First-principles data

When a titanium-on-hafnium substitution complexed with lithium at an interstitial site in monoclinic hafnia is calculated with DFT (r2SCAN), the trap level E_t − E_v (+2/+1) is -0.33 eV, the trap level E_t − E_v (+1/0) is 2.94 eV and the trap level E_t − E_v (0/-1) is 4.06 eV.
When an oxygen vacancy in strontium orthostannate (Sr2SnO4) [Cmce, No. 64] (crystallographic site 8f, atomic coordinates (0, 0.16, 0.05)) is calculated with r2SCAN with HSE06 band edges (remark: further charges may be stable), the trap level E_t − E_v (+2/0) is 3.02 eV and the trap depth E_c − E_t (+2/0) is 1.58 eV.
When P on S's site in HfS3 [P21/m] (site 2e at 0.03 0.25 0.83) is calculated with r2SCAN+rVV10 with HSE06 band edges, the trap level E_t − E_v (0/-1) is 1.25 eV and the trap depth E_c − E_t (0/-1) is 0.72 eV.
When an indium vacancy complexed with hydrogen at an interstitial site in bixbyite indium(III) oxide [Ia-3, No. 206] is calculated with PBE0 (remark: the host may rearrange around v_In–H_i(+1)), the trap level E_t − E_v (+1/-2) is 2.05 eV.
When an oxygen-on-nitrogen substitution in B1 yttrium nitride is calculated with r2SCAN with HSE06 band edges (remark: further charges may be stable; Its formation energy is below zero at every Fermi level, so either the crystal takes up this defect in bulk, or a competing phase that would limit it isn't listed), the trap level E_t − E_v (+1/0) is 1.10 eV and the trap depth E_c − E_t (+1/0) is 0.00 eV.
We ran DFT (r2SCAN) on an aluminum-on-yttrium substitution complexed with a germanium-on-yttrium substitution in cubic yttria (remark: some electrons of Al_Y–Ge_Y(-3) may be the host's own; some electrons of Al_Y–Ge_Y(-5) may be the host's own; Al_Y–Ge_Y(-5) may not be converged) and found that its trap level E_t − E_v (-3/-5) is 4.83 eV.
We ran DFT (r2SCAN) on a fluorine-on-oxygen substitution in amorphous scandium-oxygen (40 at.% Sc and 60 at.% O) (site-averaged) (remark: the same calculation in HSE06 failed its lab check; a learned potential made the glass) and found that its trap level E_t − E_v (+1/0) is 3.91 eV, its trap level E_t − E_v (0/-1) is 4.09 eV and its trap level E_t − E_v (+1/-1) is 4.00 eV.
We ran r2SCAN with HSE06 band edges on W on Sb's site in K3Cd2SbO6 [C2/m] (remark: further charges may be stable) and found that its trap level E_t − E_v (+1/0) is 2.90 eV.